Calculated properties

r²SCAN+rVV10 gives RbCr2AsSe2 (P-6m2, #187) a largest site-resolved magnetic moment of 2.98 μB, a saturation magnetization of 0.00 T and an energy advantage of parallel spin alignment over the best alternative arrangement of -68 meV per magnetic atom.
r2SCAN predicts that TlMnSe2 (P-3m1, #164) has a largest site-resolved magnetic moment of 4.02 μB, a saturation magnetization of 0.49 T, a Fermi-level spin polarization magnitude of 92 % and an energy advantage of parallel spin alignment over the best alternative arrangement of 72 meV per magnetic atom.
r²SCAN+U predicts that FeOF (iron oxyfluoride) (C2, #5) has a largest site-resolved magnetic moment of 3.98 μB, a saturation magnetization of 0.00 T and an energy advantage of parallel spin alignment over the best alternative arrangement of -192 meV per magnetic atom. Experiment gives FeOF (P42/mnm) an ordered moment of 4.8 μB (for Fe, 4.2 K).
r2SCAN gives OsReO6 (Fm-3m, #225) a largest site-resolved magnetic moment of 0.42 μB, a saturation magnetization of 0.00 T, a Fermi-level spin polarization magnitude of 0.0 % and an energy advantage of parallel spin alignment over the best alternative arrangement of -18 meV per magnetic atom.